- Pt3Pd in Pm-3m: EAM (force field) cell volume 59.63 Å³, number of formula units Z 1
- Y6PO12 in R-3, rhombohedral: r2SCAN unit cell volume (hexagonal axes, 57 atoms) 733.1 Å³
- C6H12MnN8O4 in P-1: r2SCAN+rVV10 unit cell volume (Z = 1) 295.7 Å³
- platinum germanide Pt4Ge5 in Pmn21, orthorhombic: r2SCAN unit cell volume 619.6 Å³, number of formula units Z 4
- beta-diniobium nitride in P-31m, trigonal: PBEsol volume of the conventional unit cell 118.8 Å³, number of atoms in the cell 9, volume per atom 13.20 Å³
- Sr2TiPtO6 in P4/mcc: PBEsol unit cell volume (Z = 2) 241.4 Å³
- Y2CuAg intermetallic in P4/mmm, tetragonal: r2SCAN cell volume V 89.08 Å³, number of atoms in the cell 4
- strontium yttrium aluminum oxide SrY2Al2O7 in I4/mmm, tetragonal: r2SCAN+rVV10 unit cell volume (24 atoms) 264.0 Å³
- spinel MgGa2O4 in Fd-3m: PW91 unit cell volume 608.2 Å³, number of atoms in the cell 56, volume per atom 10.86 Å³
- calcium silver aluminum silicide CaAg4Al8Si in P4mm, tetragonal: r2SCAN unit cell volume 263.8 Å³, number of atoms in the cell 14
- Mo2SrGe2C in P4/mmm, tetragonal: r2SCAN volume of the conventional unit cell (6 atoms) 103.4 Å³
- KTaN2 in I-42d: vdW-DF2 unit cell volume (16 atoms) 310.6 Å³
- BaLa4Y4 intermetallic in I4/mmm, tetragonal: SevenNet-0 (machine-learned potential) unit cell volume 669.8 Å³, number of atoms in the cell 18
- Ga2SeS in R3m, rhombohedral: SevenNet-l3i5+D3(BJ) (machine-learned potential) unit cell volume (hexagonal axes) 277.1 Å³, number of formula units Z 3
- Cs2(OH)2·H2O in Imm2, orthorhombic: r2SCAN+rVV10 unit cell volume 280.4 Å³, number of formula units Z 2
- MgAl intermetallic in R-3m, rhombohedral: MACE-MPA-0 (machine-learned potential) volume of the conventional unit cell (hexagonal axes) 117.3 Å³, number of atoms in the cell 6